First-principles data

| formula | space group | case | method | remark | result |
|---|---|---|---|---|---|
| SrS₂ | No. 15 | (010) face, 4.5 Å thick film | DFT-PBEsol | - | surface energy σ 0.66 J m⁻² |
| MgAgHg2Te4 | Ama2 | - | PET-MAD-S 1.6 (machine-learned potential) | - | polycrystalline shear modulus in the Voigt-Reuss-Hill approximation 7.57 GPa; polycrystalline Young's modulus (Hill) 21.31 GPa; Poisson's ratio (Voigt–Reuss–Hill average) 0.408; polycrystalline longitudinal sound velocity 2.758 km s⁻¹; transverse sound velocity vt of the polycrystalline aggregate 1.087 km s⁻¹; Debye temperature from elastic wave velocities 113.4 K |
| Pd₂Ni | No. 12 | - | DFT (r2SCAN) | - | N_3d(EF) of Ni in states/(eV·Ni atom) 0.77; N_4d(EF) of Pd in states/(eV·Pd atom) 0.45 |
| Rb6O(PO4)Cl | F-43m | - | DFT (r2SCAN) | - | hull distance 65 meV per atom; cohesive energy per atom 3.77 eV/atom; crystallographic density Dx 3.33 g/cm^3 |
| ferroelectric orthorhombic HfO₂ | - | complex formed by a Ti dopant on a Hf site and a Sr dopant on a Hf site (TiHf–SrHf) | DFT (r2SCAN) | the host may rearrange around Sr_Hf–Ti_Hf(+2); the host may rearrange around Sr_Hf–Ti_Hf(+1) | trap level Et − Ev (+2/+1) -0.17 eV |
| TlRbO₂ | No. 166 | - | r²SCAN shifted to the HSE06 gap | - | computed optical absorption onset relative to Eg 0.53 eV; direct absorption edge (α = 10 μm⁻¹) 3.25 eV; α_dir(589 nm) 0.00 per μm; maximum theoretical PV efficiency for a 0.5-micrometer-thick absorber (direct absorption only) 10.8 % |
| W₂V₃CoTe₁₂ | No. 156 | double counting: fixed, bands: r2scan, kelvin: 600 | r²SCAN+DMFT at 600 K with a fixed double counting, paramagnetic | - | computed paramagnetic-phase band gap from dynamical mean-field theory 0.0 eV; maximum persistent local magnetic moment along one axis in the paramagnetic state (DMFT) 0.78 μ_B; max. local √⟨m_z²⟩ (DMFT) 1.97 μ_B |
| K6PbSe4 | P63mc | - | hybrid DFT (HSE06) | - | computed VBM–CBM gap 2.44 eV |
| In₅Ho₃ | No. 63 | - | DFT (r2SCAN) | - | colour parameter L* 79; redness (a*) 2; b* value 2; CIELAB chroma 3 |
| Ga₂InCsI₈ | No. 148 | - | r²SCAN+rVV10 | - | E_form -0.79 eV/atom |
| ZrNb5C5 | C2/m | (101) surface, ending in ZrNb5C5 over ZrNb5C5 | DFT (r2SCAN) | - | azimuthally averaged tensile surface stress 3.5 N/m |
| BiSr₂BaN | No. 123 | - | r²SCAN+rVV10 | - | real part of the dielectric constant at a wavelength of 633 nm 10; imaginary part of the dielectric function at 633 nm 6.0 |